crystal & space group & system & method & result \\
\hline
NiSn(BO3)2 & R-3 & at 300 K & r²SCAN+U & upper cut-off frequency enclosing 50% of the integrated spectral thermal conductivity κ(ω) for 100 nm grains 116 cm-1; upper cut-off frequency enclosing 90% of the integrated spectral thermal conductivity κ(ω) for 100 nm grains 274 cm-1 \\
Cs2P2S6 & Immm & at 300 K & r²SCAN+rVV10 & upper cut-off frequency enclosing 50% of the integrated spectral thermal conductivity κ(ω) for 100 nm grains 35 cm-1; upper cut-off frequency enclosing 90% of the integrated spectral thermal conductivity κ(ω) for 100 nm grains 89 cm-1 \\
BaNaP3O9 & No. 19 & at 300 kelvin & DFT (r2SCAN) & upper cut-off frequency enclosing 50% of the integrated spectral thermal conductivity κ(ω) for 100 nm grains 39 cm-1 \\
RbInSe2O6 & No. 62 & at 300 kelvin & DFT (r2SCAN) & upper cut-off frequency enclosing 50% of the integrated spectral thermal conductivity κ(ω) for 100 nm grains 44 cm-1; upper cut-off frequency enclosing 90% of the integrated spectral thermal conductivity κ(ω) for 100 nm grains 160 cm-1 \\
BaMg2Al2N4 & Cm & at 300 K & DFT (r2SCAN) & upper cut-off frequency enclosing 50% of the integrated spectral thermal conductivity κ(ω) for 100 nm grains 176 cm-1; upper cut-off frequency enclosing 90% of the integrated spectral thermal conductivity κ(ω) for 100 nm grains 386 cm-1 \\
BaGa2Te4 & Cccm & at 600 K & r²SCAN+rVV10 & upper cut-off frequency enclosing 50% of the integrated spectral thermal conductivity κ(ω) for 100 nm grains 34 cm-1; upper cut-off frequency enclosing 90% of the integrated spectral thermal conductivity κ(ω) for 100 nm grains 91 cm-1 \\
Sc2Se3 & R-3 & at 600 K & DFT (r2SCAN) & upper cut-off frequency enclosing 50% of the integrated spectral thermal conductivity κ(ω) for 100 nm grains 57 cm-1; upper cut-off frequency enclosing 90% of the integrated spectral thermal conductivity κ(ω) for 100 nm grains 138 cm-1 \\
PdCuAsO & P4/nmm & at 300 K & DFT (r2SCAN) & upper cut-off frequency enclosing 50% of the integrated spectral thermal conductivity κ(ω) for 100 nm grains 83 cm-1; upper cut-off frequency enclosing 90% of the integrated spectral thermal conductivity κ(ω) for 100 nm grains 233 cm-1 \\
tetragonal spinel Mn2MgO4 & - & at 300 kelvin & r²SCAN+U & upper cut-off frequency enclosing 50% of the integrated spectral thermal conductivity κ(ω) for 100 nm grains 112 cm-1; upper cut-off frequency enclosing 90% of the integrated spectral thermal conductivity κ(ω) for 100 nm grains 364 cm-1 \\
CaO3 & No. 41 & at 300 kelvin & DFT (r2SCAN) & upper cut-off frequency enclosing 50% of the integrated spectral thermal conductivity κ(ω) for 100 nm grains 88 cm-1; upper cut-off frequency enclosing 90% of the integrated spectral thermal conductivity κ(ω) for 100 nm grains 250 cm-1 \\
SnGd2I2 & No. 164 & at 300 kelvin & r²SCAN+rVV10 & upper cut-off frequency enclosing 50% of the integrated spectral thermal conductivity κ(ω) for 100 nm grains 45 cm-1; upper cut-off frequency enclosing 90% of the integrated spectral thermal conductivity κ(ω) for 100 nm grains 109 cm-1 \\
ThB2O5 & No. 15 & at 300 kelvin & DFT (r2SCAN) & upper cut-off frequency enclosing 50% of the integrated spectral thermal conductivity κ(ω) for 100 nm grains 51 cm-1 \\
AgInSnTe4 & I-4 & at 300 K & r²SCAN+rVV10 & upper cut-off frequency enclosing 50% of the integrated spectral thermal conductivity κ(ω) for 100 nm grains 30 cm-1; upper cut-off frequency enclosing 90% of the integrated spectral thermal conductivity κ(ω) for 100 nm grains 50 cm-1 \\
Mn4P6ON12 & I-43m & at 600 K & DFT (r2SCAN) & upper cut-off frequency enclosing 50% of the integrated spectral thermal conductivity κ(ω) for 100 nm grains 89 cm-1; upper cut-off frequency enclosing 90% of the integrated spectral thermal conductivity κ(ω) for 100 nm grains 446 cm-1 \\
UCaLiF8 & No. 82 & at 300 kelvin & r²SCAN+U & upper cut-off frequency enclosing 50% of the integrated spectral thermal conductivity κ(ω) for 100 nm grains 34 cm-1; upper cut-off frequency enclosing 90% of the integrated spectral thermal conductivity κ(ω) for 100 nm grains 182 cm-1 \\
FeYSr3O6 & No. 167 & at 300 kelvin & r²SCAN+U & upper cut-off frequency enclosing 50% of the integrated spectral thermal conductivity κ(ω) for 100 nm grains 87 cm-1; upper cut-off frequency enclosing 90% of the integrated spectral thermal conductivity κ(ω) for 100 nm grains 283 cm-1 \\